compound & symmetry & system & theory & mean atomic volume [A^3/atom] \\
\hline
Cd2Hg3SnTe6 & Cm & at 6 gigapascals & DFT (PBEsol) & 25.4 \\
BaLa3Ru & C2/m & - & DFT (r2SCAN) & 39.3 \\
Mg2ZnCdPt2O8 & Imm2 & - & DFT (r2SCAN) & 11.6 \\
Al4BP5 & R3m & - & hybrid DFT (HSE06) & 18.8 \\
CoRb2S4V & Fddd & - & r2SCAN+rVV10 & 25.9 \\
AlN6Sc2Y3 & C2/m & - & DFT (PBEsol) & 12.4 \\
BSSe2Tl3 & P2_1/m & - & r2SCAN+rVV10 & 26.4 \\
Nb2PtSn & P4/mmm & - & DFT (r2SCAN) & 17.7 \\
Mg7Pd3 & Im-3m & - & DFT (r2SCAN) & 19.8 \\
Ni3RuSb3 & C2/m & no spin & r2SCAN+rVV10 & 16.1 \\
CaLa2Te4 & I-42d & - & r2SCAN+rVV10 & 32.0 \\
La5Mg8Sn8 & C2/m & - & DFT (r2SCAN) & 28.3 \\
Hf2O6PbSn & R3m & - & DFT (PBEsol) & 14.2 \\
C10H15ClN4O2S & P-1 & - & r2SCAN+rVV10 & 9.6 \\
MgNiPt2 & I4/mmm & - & DFT (PBEsol) & 14.0 \\
Mg3Pb3SSe5 & P3m1 & - & DFT (PBEsol) & 23.8 \\
YPd2Al2 & P4/nmm & - & DFT (r2SCAN) & 18.4 \\
As4Sc5Te & Immm & - & DFT (r2SCAN) & 21.5 \\
Bi3Sc4 & I-43d & - & r2SCAN+rVV10 & 24.9 \\
CCo7Cs16Li16O32 & P1 & - & r2SCAN+U & 16.3 \\
InTa3 & P4/mmm & (100) in-plane biaxial strain of -2.4% & mBEEF & 17.8 \\
B4Ga3N4P3 & R3m & at 3 gigapascals & r2SCAN+rVV10 & 11.0 \\
Nb5Zr4 & P-3m1 & - & DFT (PBEsol) & 19.3 \\
NbW2 & Cmcm & - & hybrid DFT (HSE06) & 16.4 \\